DFT results

Task: estimate the r²SCAN result for CrN (chromium nitride) (space group P6_3mc).
Answer: conventional cell volume 130.0 Å³, number of formula units Z 8 and volume per atom 8.128 Å³

Q: What does r²SCAN+rVV10 give for BaRhPbBi (space group Cmcm)?
A: The unit-cell volume is 469.0 Å³ and the number of atoms in the cell is 16.

Q: What does PBEsol give for Zn4STe3 (space group Cm)?
A: The cell volume V (16 atoms) is 408.6 Å³.

Q: What does r²SCAN give for BaIr2P2 (space group P3_121)?
A: The unit cell volume (Z = 3) is 293.9 Å³.

Task: estimate the PBEsol result for BaSi6N8O (space group Imm2).
Answer: cell volume V 383.2 Å³ and number of atoms in the cell 32

Task: estimate the PBE result for V3RhB3 (space group Cmcm).
Answer: unit cell volume 281.1 Å³ and number of atoms in the cell 28

Q: What does r²SCAN give for Mn2FeNiCu (space group Cmmm)?
A: The conventional cell volume (Z = 4) is 249.8 Å³.

Task: estimate the MS-PBEl result for Mg4Au2Sn (space group R-3m).
Answer: conventional cell volume (hexagonal axes, Z = 3) 438.4 Å³ and volume per atom 20.88 Å³

Task: estimate the r²SCAN+rVV10 result for V4Zn5 (space group I4/mmm).
Answer: unit-cell volume 243.9 Å³ and number of formula units Z 2

Q: What does r²SCAN+rVV10 give for Ta6RuCo (space group Pm-3)?
A: The conventional cell volume is 131.2 Å³ and the number of formula units Z is 1.

Q: What does PBEsol give for AlLaSn (space group P6_3/mmc)?
A: The volume of the conventional unit cell is 154.6 Å³ and the number of atoms in the cell is 6.

Q: What does r²SCAN+rVV10 give for Zr3Ta2Ga3 (space group P6_3/mcm)?
A: The cell volume is 297.6 Å³, the number of formula units Z is 2 and the volume per atom is 18.60 Å³.

Q: What does r²SCAN+U give for CdMnV2O6 (space group Amm2)?
A: The unit-cell volume is 310.6 Å³, the number of formula units Z is 2 and the volume per atom is 15.53 Å³.

Task: estimate the rSCAN result for GeHfO4 (space group Cmmm).
Answer: unit cell volume 131.3 Å³ and number of formula units Z 2

Task: estimate the r²SCAN result for NiInSn (space group R-3m).
Answer: conventional cell volume (hexagonal axes) 352.3 Å³, number of atoms in the cell 18 and volume per atom 19.57 Å³

Task: estimate the r²SCAN+rVV10 result for TaTe5 (space group Cmcm).
Answer: volume of the unit cell (24 atoms) 756.5 Å³

Q: What does PET-OMat-S (machine-learned potential) give for Cd2SeTe (space group P3m1)?
A: The unit cell volume is 132.2 Å³ and the number of formula units Z is 1.

Task: estimate the r²SCAN+D3(BJ)-ATM result for C6H6N2O2 (space group Pna21).
Answer: cell volume (64 atoms) 583.3 Å³

Task: estimate the MACE-MPA-0 (machine-learned potential) result for TiMoRu3Ir3 (space group P4mm).
Answer: unit cell volume (Z = 1) 116.5 Å³

Q: What does r²SCAN give for Ru2HfSb (space group P4/mmm)?
A: The cell volume is 66.48 Å³ and the number of atoms in the cell is 4.

Task: estimate the r²SCAN+D3 result for SrZrTeSe2 (space group Pnma).
Answer: unit cell volume (Z = 4) 555.2 Å³ and volume per atom 27.76 Å³

Q: What does r²SCAN give for HfZrAuZn (space group P4/nmm)?
A: The unit cell volume (8 atoms) is 154.1 Å³.

Q: What does r²SCAN give for Pt4GeSi3 (space group R3m)?
A: The unit cell volume (hexagonal axes) is 365.0 Å³ and the number of atoms in the cell is 24.

Task: estimate the GFN1-xTB (tight binding) result for Zr2SeS (space group Imm2).
Answer: unit cell volume (8 atoms) 167.6 Å³ and volume per atom 20.95 Å³

Q: What does r²SCAN give for NiPt (space group Pmma)?
A: The unit-cell volume is 105.3 Å³ and the number of formula units Z is 4.

Task: estimate the PBE result for SnGe3O8 (space group C2/m).
Answer: unit cell volume 250.4 Å³ and number of formula units Z 2

Task: estimate the r²SCAN+U result for TlNi8B15O32 (space group P1).
Answer: unit-cell volume (Z = 1) 449.1 Å³

Q: What does HSE06 give for BaHfBi2 (space group R-3m)?
A: The unit-cell volume (hexagonal axes, 12 atoms) is 408.5 Å³.

Q: What does r²SCAN+U+rVV10 give for CsMnI2Cl (space group P4/mmm)?
A: The unit-cell volume is 173.3 Å³ and the number of formula units Z is 1.

Q: What does PBEsol give for NaCdP (space group P6_3/mmc)?
A: The unit-cell volume is 133.4 Å³ and the number of formula units Z is 2.

Q: What does PET-OMat-S (machine-learned potential) give for RuCoTi2Si8 (space group P2/m)?
A: The volume of the conventional unit cell is 182.7 Å³, the number of formula units Z is 1 and the volume per atom is 15.22 Å³.

Task: estimate the r²SCAN+U result for Ba8Co6Nb2O23 (space group P1).
Answer: cell volume (39 atoms) 528.1 Å³